Computed values

Task: estimate the r²SCAN result for Zn2CuIr [I4/mmm].
Answer: electric field gradient V_zz at Cu 4.41 ×10²¹ V/m², electric field gradient asymmetry η at the copper nucleus 0.00, Cu quadrupolar coupling constant C_Q (absolute value) 23.5 MHz, max. NQR freq. (Cu) 11.7 MHz, electric field gradient V_zz at Zn -2.09 ×10²¹ V/m² and electric field gradient asymmetry η at the zinc nucleus 0.00

Task: estimate the r²SCAN result for cubic perovskite cesium cadmium fluoride [Pm-3m].
Answer: Fröhlich coupling constant α for electrons 3.54, electron polaron binding energy 133 meV, e⁻ polaron eff. mass 0.93 m₀ and mean energy of the longitudinal polar phonons 36 meV

Q: What does r²SCAN give for Zn3Au2La [P6/mmm]?
A: The ρ × λ (worst axis) is 12.9 ×10⁻¹⁶ Ω m².

Q: What does r2SCAN+rVV10 give for RbPSeS2 [Immm] (absolute temperature 300 K)?
A: The median free path of the heat carriers is 6.8 nm, the median v_g (heat carriers) is 1.9 km s⁻¹ and the median relaxation time of heat-carrying phonons is 3.5 ps.

Q: What does PBEsol give for Cs2PbBrCl2I [Imm2]?
A: The mean clamped-ion dielectric constant is 3.633 and the long-wavelength index of refraction (isotropic average) is 1.906.

Q: What does r²SCAN give for Zn5Ag3 [Cmmm]?
A: The enthalpy of formation is 0.0 eV atom⁻¹.

Q: What does r2SCAN+rVV10 give for Ba4BiI3 [P2/c]?
A: The enthalpy of formation is -1.6 eV atom⁻¹.

Task: estimate the r2SCAN+rVV10 result for Al4Zn3BeSb4Te4 [R3m].
Answer: incompressibility 54 GPa

Q: What does r²SCAN give for Sn3PbTe4 [Pm-3m] (at 6 GPa)?
A: The cell volume per atom is 30 Å^3/atom.

Q: What does r²SCAN give for RaSi6ON8 [Imm2]?
A: The energy above the convex hull is 0.0 meV/atom, the atomisation energy per atom is 5.95 eV atom⁻¹, the calculated density is 4.51 g/cm³ and the formation energy E_f calculated with spin–orbit coupling (SOC) is -1.533 eV atom⁻¹.

Task: estimate the r²SCAN result for Mg4TaNb3N8 [R-3m].
Answer: interband ε_2 at 0.5 eV 2.0, interband ε_2 at 0.75 eV 0.56, interband ε_2 at 1 eV 0.34, interband ε_2 at 1.25 eV 0.33, interband ε_2 at 1.5 eV 0.38 and interband ε_2 at 2 eV 0.42

Q: What does PBEsol+DMFT at 600 K with a fixed double counting give for PdCo2 [P-3m1] (double counting: fixed, kelvin: 600)?
A: The share of the density of states projected onto magnetic ions at the poorer gap edge in dynamical mean-field theory (0 if there is no gap or a wide band sets it) is 0.00 %.